DFT results

Formula & Symmetry & Case & Functional & Remark & Result & measured \\
\hline
AlGaN$_{2}$ (000-1) contacted by Sc$_{5}$Sn$_{3}$ & - & - & r2SCAN with HSE06 band edges & this method failed its lab check & electron Schottky barrier 1.24 eV; hole Schottky barrier 2.94 eV & - \\
Sm2Cu2Cd & P4/mbm & - & r2SCAN, for the best-conducting or the mean polarisation & above a zero of ε1 at 2.71 eV that is too damped to count & energy ħω_pl of the lowest plasma resonance (highest-conductivity or mean polarisation) 12.22 eV & - \\
orthorhombic LiLaV$_{2}$O$_{6}$ & Cmmm & (010) surface plane & DFT (r2SCAN) & - & surface energy 1.06 J/m^2 & - \\
F-43m BAs (110) covered by Pbcn Mo$_{2}$C (010) & - & - & r2SCAN+rVV10 with HSE06 band edges & this method failed a lab check: a barrier's change between two metals on one substrate & electron Schottky barrier 1.62 eV; hole Schottky barrier 0.131 eV & - \\
monoclinic Sr$_{2}$ZrTiO$_{6}$ & C2/m & under biaxial strain of +1.6% in the (001) plane & r2SCAN+D3(BJ)-ATM & - & lowest optical phonon frequency at Γ (imaginary shown as negative) 31.28 cm⁻¹; average high-frequency dielectric constant 4.846; direction-averaged n(0) 2.201 & - \\
hexagonal MoMnGaC & P-6m2 & - & DFT (r2SCAN) & - & optical absorption per unit volume of a small spherical particle in water between 400 and 700 nm 11 μm²/μm³; optical absorption per unit volume of a small spherical particle in water between 700 and 1350 nm 4.6 μm²/μm³ & - \\
tetragonal La$_{5}$Co$_{2}$Ag & I4/mcm & - & DFT (r2SCAN) & - & volume per atom 27.5 Å³/atom & - \\
monoclinic Ca$_{3}$Zr$_{2}$SnN$_{6}$ & C2/m & T = 300 K & DFT (r2SCAN) & - & grain-interior phonon thermal conductivity parallel to a at 100 nm grain size 5.9 W m-1 K-1; intragrain lattice thermal conductivity along b for a grain size of 100 nm 5.6 W m-1 K-1; c-axis lattice thermal conductivity of a single 100 nm grain 4.1 W m-1 K-1 & - \\
monoclinic magnesium germanium nitride (MgGeN$_{2}$) & Cm & - & DFT (r2SCAN) & - & E above hull 99 meV per atom; E$_{coh}$ 4.43 eV atom⁻¹; density 4.40 g/cm³ & MgGeN2 (Pna21): density 4.41 g/cm³ (X-ray density, X-ray powder diffraction) \\
tetragonal Ba$_{2}$ZnN$_{2}$ & I4/mmm & - & HSE06 + spin-orbit coupling & - & thermoelectric power of the undoped crystal parallel to the a axis at 900 K 143 uV/K; S$_{c}$ (undoped, 600 K) -943 uV/K; S$_{c}$ (undoped, 900 K) -705 uV/K & - \\
monoclinic Ba$_{2}$SrWO$_{6}$ & P2$_{1}$/c & - & an optimally tuned hybrid (PBE-based, with a spin-orbit correction) & - & offset of the lowest direct gap above the band gap, calculated with the optimally tuned hybrid 0.08 eV & - \\
non-crystalline 58.2SiO$_{2}$·24.1Al$_{2}$O$_{3}$·17.7Sc$_{2}$O$_{3}$ & - & - & a learned potential & - & density 2.794 g/cm³; number of atoms per unit volume 76.875 atoms/nm³; average cation coordination 4.551 & - \\